Simulation summary

With r²SCAN+rVV10, we obtain for Hf(CO<sub>3</sub>)<sub>2</sub> (space group P2<sub>1</sub>/c) a ρ of 4.60 g/cm^3, an E<sub>compound</sub> − E<sub>competing</sub> phases of 16 meV/atom and a cohesion energy of 6.55 eV per atom. With DFT-HSE06, we obtain for RbTlPb2Cl6 (space group R3) a ρ of 4.356 g/cm^3, an average nearest-neighbor distance of 2.952 Å, a lattice parameter a of 7.875 Å, a c-axis lattice parameter of 19.52 Å and a ⟨d<sub>NN</sub>⟩ (Rb site, 6-fold coordination) of 3.372 Å.